BaPd2Sb2 [P4/nmm], (101) surface, ending in half a plane of Ba over PdSb; r2SCAN; directionally averaged tensile surface stress 0.8 N/m
(100)-oriented Y₃Si surface [No. 62], 2 Y termination above Si; r2SCAN; directionally averaged tensile surface stress 1.5 N/m
Nb3Al2C [P4132], (110) surface, ending in 2 Nb over 2 Al; r2SCAN; directionally averaged tensile surface stress 1.2 N/m
(110)-oriented B2 TiCo surface, TiCo termination above TiCo; r2SCAN; directionally averaged tensile surface stress 3.0 N/m
(001)-oriented Nb₂O₂F₃ surface [No. 15], F termination above O; r2SCAN; directionally averaged tensile surface stress -1.3 N/m
(110)-oriented Sc₃InO surface [No. 221], half a layer of Sc termination above ScInO; r2SCAN; directionally averaged tensile surface stress 0.7 N/m
(310)-oriented Co₅Ir surface [No. 12], Co₅Ir termination above Co₅Ir; r2SCAN; directionally averaged tensile surface stress 2.5 N/m
TbIrSi [Pnma], (001) surface, ending in Tb over Si; r2SCAN; directionally averaged tensile surface stress 2.7 N/m